DFT results

According to r2SCAN+U shifted to the HSE06 gap, La3Cr2AmV2O12 (P2) has a computed energy difference ΔE (absorption onset minus band gap) of 0.04 eV, a direct optical absorption onset E_onset at 10 μm⁻¹ of 2.02 eV, a direct optical absorption coefficient α at λ = 589 nm of 19 per μm and a η_max of an ideal 0.5 μm thick solar cell (direct transitions only) of 17.4 %.

At the r2SCAN shifted to the HSE06 gap level, CdNaKO2 (C2/m) shows a computed energy difference ΔE (absorption onset minus band gap) of 0.07 eV, a direct optical absorption onset E_onset at 10 μm⁻¹ of 3.17 eV, a direct optical absorption coefficient α at λ = 589 nm of 0.00 per μm and a η_max of an ideal 0.5 μm thick solar cell (direct transitions only) of 16.7 %.

According to r2SCAN+rVV10 shifted to the HSE06 gap, KRbSe3 (Cmc21) has a computed energy difference ΔE (absorption onset minus band gap) of 0.13 eV, a direct optical absorption onset E_onset at 10 μm⁻¹ of 2.11 eV, a direct optical absorption coefficient α at λ = 589 nm of 9.9 per μm and a η_max of an ideal 0.5 μm thick solar cell (direct transitions only) of 25.3 %.

According to r2SCAN+U shifted to the HSE06 gap, V3Zn2O8 (C2/m) has a computed energy difference ΔE (absorption onset minus band gap) of 0.08 eV, a direct optical absorption onset E_onset at 10 μm⁻¹ of 3.12 eV, a direct optical absorption coefficient α at λ = 589 nm of 0.00 per μm and a η_max of an ideal 0.5 μm thick solar cell (direct transitions only) of 9.0 %.